Simulation summary

When Cs2SrRuO6 in Fm-3m is calculated with HSEsol, the unit cell volume is 641.5 Å³ and the number of atoms in the cell is 40.